Simulation summary

| crystal | space group | case | method | result |
|---|---|---|---|---|
| orthorhombic Sc6Au5Sn | Immm | recoil-free γ-ray resonance absorption by tin-119 | DFT-r2SCAN | Sn IS vs. CaSnO3 or SnO2 1.91 mm/s; Sn quadrupole splitting 0.29 mm/s; electric field gradient Vzz at Sn -3.50 ×10²¹ V/m²; η of the EFG at Sn 0.04 |
| orthorhombic PtSnS3 | Pnma | recoil-free γ-ray resonance absorption by tin-119 | r2SCAN+rVV10 | Sn IS vs. CaSnO3 or SnO2 3.32 mm/s; Sn quadrupole splitting 1.56 mm/s; electric field gradient Vzz at Sn -17.4 ×10²¹ V/m²; η of the EFG at Sn 0.71 |
| trigonal Ba2In6Sn | P-3m1 | recoil-free γ-ray resonance absorption by tin-119 | DFT-r2SCAN | Sn IS vs. CaSnO3 or SnO2 2.19 mm/s; Sn quadrupole splitting 0.17 mm/s; electric field gradient Vzz at Sn -2.06 ×10²¹ V/m²; η of the EFG at Sn 0.00 |
| Sr2SnS4 | P21/c | 119Sn Mössbauer spectrum | r2SCAN+rVV10 | Sn IS vs. CaSnO3 or SnO2 1.28 mm/s; Sn quadrupole splitting 0.47 mm/s; electric field gradient Vzz at Sn -5.21 ×10²¹ V/m²; η of the EFG at Sn 0.75 |
| rhombohedral In6Ga3Sn | R32 | recoil-free γ-ray resonance absorption by tin-119 | DFT-r2SCAN | Sn IS vs. CaSnO3 or SnO2 2.51 mm/s; Sn quadrupole splitting -0.38 mm/s; electric field gradient Vzz at Sn 4.63 ×10²¹ V/m²; η of the EFG at Sn 0.00 |
| hexagonal DyNiSn | P-62m | recoil-free γ-ray resonance absorption by tin-119 | DFT-r2SCAN | Sn IS vs. CaSnO3 or SnO2 1.66 mm/s; Sn quadrupole splitting -0.74 mm/s; electric field gradient Vzz at Sn 8.67 ×10²¹ V/m²; η of the EFG at Sn 0.44 |
| orthorhombic Ti2NbSnN | Cmcm | recoil-free γ-ray resonance absorption by tin-119 | DFT-r2SCAN | Sn IS vs. CaSnO3 or SnO2 1.66 mm/s; Sn quadrupole splitting -1.67 mm/s; electric field gradient Vzz at Sn 19.8 ×10²¹ V/m²; η of the EFG at Sn 0.34 |
| orthorhombic TiZnSn | Cmmm | recoil-free γ-ray resonance absorption by tin-119 | DFT-r2SCAN | Sn IS vs. CaSnO3 or SnO2 1.81 mm/s; Sn quadrupole splitting -1.57 mm/s; electric field gradient Vzz at Sn 18.4 ×10²¹ V/m²; η of the EFG at Sn 0.42 |
| rhombohedral CaSnS3 | R-3 | recoil-free γ-ray resonance absorption by tin-119 | DFT-r2SCAN | Sn IS vs. CaSnO3 or SnO2 1.07 mm/s; Sn quadrupole splitting -0.03 mm/s; electric field gradient Vzz at Sn 0.32 ×10²¹ V/m²; η of the EFG at Sn 0.00 |
| tetragonal Y5Pd2Sn | I4/mcm | recoil-free γ-ray resonance absorption by tin-119 | DFT-r2SCAN | Sn IS vs. CaSnO3 or SnO2 1.71 mm/s; Sn quadrupole splitting 0.14 mm/s; electric field gradient Vzz at Sn -1.75 ×10²¹ V/m²; η of the EFG at Sn 0.00 |
| orthorhombic Sn2OClF | Cmme | recoil-free γ-ray resonance absorption by tin-119 | DFT-r2SCAN | Sn IS vs. CaSnO3 or SnO2 3.87 mm/s; Sn quadrupole splitting 1.73 mm/s; electric field gradient Vzz at Sn -19.8 ×10²¹ V/m²; η of the EFG at Sn 0.56 |
| monoclinic Ti9SnO20 | C2/m | recoil-free γ-ray resonance absorption by tin-119 | DFT-r2SCAN | Sn IS vs. CaSnO3 or SnO2 0.04 mm/s; Sn quadrupole splitting 0.35 mm/s; electric field gradient Vzz at Sn -3.99 ×10²¹ V/m²; η of the EFG at Sn 0.53 |
| tetragonal Mg5Al2Sn | I4/mcm | recoil-free γ-ray resonance absorption by tin-119 | DFT-r2SCAN | Sn IS vs. CaSnO3 or SnO2 2.13 mm/s; Sn quadrupole splitting -0.33 mm/s; electric field gradient Vzz at Sn 3.98 ×10²¹ V/m²; η of the EFG at Sn 0.00 |
| cubic Ti3Sn | Pm-3n | recoil-free γ-ray resonance absorption by tin-119 | DFT-r2SCAN | Sn IS vs. CaSnO3 or SnO2 1.47 mm/s; Sn quadrupole splitting 0.00 mm/s |
| rhombohedral EuSn2I6 | R-3m | recoil-free γ-ray resonance absorption by tin-119 | r2SCAN+rVV10 | Sn IS vs. CaSnO3 or SnO2 4.06 mm/s; Sn quadrupole splitting -0.08 mm/s; electric field gradient Vzz at Sn 0.95 ×10²¹ V/m²; η of the EFG at Sn 0.00 |
| orthorhombic CsNa2Sn2Cl7 | Imm2 | recoil-free γ-ray resonance absorption by tin-119 | r2SCAN+rVV10 | Sn IS vs. CaSnO3 or SnO2 4.08 mm/s; Sn quadrupole splitting 0.48 mm/s; electric field gradient Vzz at Sn -5.83 ×10²¹ V/m²; η of the EFG at Sn 0.01 |
| orthorhombic SrSn2Te4 | Cmcm | recoil-free γ-ray resonance absorption by tin-119 | r2SCAN+rVV10 | Sn IS vs. CaSnO3 or SnO2 3.14 mm/s; Sn quadrupole splitting 1.05 mm/s; electric field gradient Vzz at Sn -12.6 ×10²¹ V/m²; η of the EFG at Sn 0.03 |
| cubic Ru2InSn | Fm-3m | recoil-free γ-ray resonance absorption by tin-119 | DFT-r2SCAN | Sn IS vs. CaSnO3 or SnO2 1.20 mm/s; Sn quadrupole splitting 0.00 mm/s |
| orthorhombic MgAg7Ga2Sn2 | Cmmm | recoil-free γ-ray resonance absorption by tin-119 | DFT-r2SCAN | Sn IS vs. CaSnO3 or SnO2 2.24 mm/s; Sn quadrupole splitting 0.31 mm/s; electric field gradient Vzz at Sn -3.65 ×10²¹ V/m²; η of the EFG at Sn 0.28 |
| trigonal Sc3Ni8Sn | P3m1 | recoil-free γ-ray resonance absorption by tin-119 | DFT-r2SCAN | Sn IS vs. CaSnO3 or SnO2 1.54 mm/s; Sn quadrupole splitting 0.14 mm/s; electric field gradient Vzz at Sn -1.73 ×10²¹ V/m²; η of the EFG at Sn 0.00 |
| hexagonal NiPtZn3Sn2 | P63/mmc | recoil-free γ-ray resonance absorption by tin-119 | DFT-r2SCAN | Sn IS vs. CaSnO3 or SnO2 1.74 mm/s; Sn quadrupole splitting 0.40 mm/s; electric field gradient Vzz at Sn -4.86 ×10²¹ V/m²; η of the EFG at Sn 0.00 |
| hexagonal AgCm3SnS7 | P63 | recoil-free γ-ray resonance absorption by tin-119 | DFT-r2SCAN | Sn IS vs. CaSnO3 or SnO2 1.37 mm/s; Sn quadrupole splitting 0.27 mm/s; electric field gradient Vzz at Sn -3.31 ×10²¹ V/m²; η of the EFG at Sn 0.00 |
| Li3SnV4O12 | P1 | 119Sn Mössbauer spectrum | DFT-r2SCAN | Sn IS vs. CaSnO3 or SnO2 0.28 mm/s; Sn quadrupole splitting -0.49 mm/s; electric field gradient Vzz at Sn 5.57 ×10²¹ V/m²; η of the EFG at Sn 0.59 |
| triclinic Ag8AlSn2 | P-1 | recoil-free γ-ray resonance absorption by tin-119 | DFT-r2SCAN | Sn IS vs. CaSnO3 or SnO2 2.14 mm/s; Sn quadrupole splitting -0.10 mm/s |